Simulation summary

DFT (PBE) predicts that brookite titanium dioxide [Pbca] has a unit cell volume of 263.8 Å³ and a number of atoms in the cell of 24. DFT (PBE) gives MgHf11Si8 [P4/m] a unit cell volume of 363.1 Å³ and a number of formula units Z of 1. r2SCAN+rVV10 gives Pd3Pb2Sb [Cmc2_1] a unit cell volume (24 atoms) of 507.6 Å³. DFT (r2SCAN) gives Ti6MoRu5 [Immm] a unit-cell volume of 349.9 Å³, a number of formula units Z of 2 and a volume per atom of 14.58 Å³. r2SCAN+rVV10 gives half-Heusler LiMgSb [F-43m] a unit cell volume of 286.3 Å³, a number of formula units Z of 4 and a volume per atom of 23.86 Å³. DFT (r2SCAN) predicts that SrPd2AuAl2 [Cmmm] has a unit cell volume (12 atoms) of 229.9 Å³. DFT (PBEsol) predicts that W2Nb2C3 [C2/m] has a volume of the unit cell (Z = 2) of 163.6 Å³. DFT (r2SCAN) gives BiTa7O19 [P-6c2] a cell volume V (54 atoms) of 673.4 Å³. DFT (r2SCAN) gives NaMgP [P4/nmm] a volume of the conventional unit cell (Z = 2) of 127.7 Å³. PET-OMat-S (machine-learned potential) predicts that Zr2IrRu3 [R-3m] has a unit cell volume (hexagonal axes) of 300.2 Å³ and a number of atoms in the cell of 18. r2SCAN+rVV10 gives lanthanum diselenide [P2_1/c] a unit-cell volume of 311.5 Å³ and a number of atoms in the cell of 12. r2SCAN+D3(BJ) predicts that rutile-type silica has a cell volume V (6 atoms) of 46.39 Å³. DFT (PBE) predicts that BaMnSb2 [I4/mmm] has a conventional cell volume of 487.7 Å³ and a number of atoms in the cell of 16. DFT (r2SCAN) predicts that Mg2AsN3 [Cmc2_1] has a unit cell volume of 287.3 Å³ and a number of formula units Z of 4. DFT (PBEsol) predicts that VZrCrRu [P4mm] has a cell volume of 57.97 Å³, a number of formula units Z of 1 and a volume per atom of 14.49 Å³. DFT (r2SCAN) gives Sc(HPO4)(H2PO4)·H2O [P2_1/c] a unit-cell volume (Z = 4) of 705.2 Å³. MS2 gives rocksalt sodium bromide [Fm-3m] a conventional cell volume (8 atoms) of 207.4 Å³. DFT (r2SCAN) gives GdV3O6 [P2_12_12_1] a cell volume V of 873.6 Å³ and a number of formula units Z of 8. r2SCAN+D4 gives ZnPSe2S [P-1] a unit cell volume of 219.5 Å³ and a number of atoms in the cell of 10. r2SCANh predicts that body-centered cubic potassium has a unit cell volume (2 atoms) of 153.2 Å³. DFT (r2SCAN) predicts that CsTiNbVW8Si22N44 [Pm] has a cell volume of 1043 Å³ and a number of atoms in the cell of 78. DFT (r2SCAN) gives Ba3Al12S20 [P21] a volume of the conventional unit cell of 1627 Å³ and a number of formula units Z of 2. MACE-MPA-0 (machine-learned potential) predicts that Ca4Bi2S [Fmmm] has a conventional cell volume of 907.2 Å³, a number of atoms in the cell of 28 and a volume per atom of 32.40 Å³. r2SCAN+D3(BJ) gives Sn2S2SeTe [P1] a unit cell volume (6 atoms) of 157.7 Å³.